Calculated properties

r2SCAN+U gives Fr3PuO4(OH)2·3H2O (C2/c, #15) an average QTAIM charge of Fr of 0.91 e, an average QTAIM charge of Pu of 2.75 e, an average QTAIM charge of O of -1.14 e and an average QTAIM charge of H of 0.60 e.
r2SCAN predicts that YRhPt4 (Cmmm, #65) has an average QTAIM charge of Y of 1.96 e, an average QTAIM charge of Rh of -0.07 e and an average QTAIM charge of Pt of -0.47 e.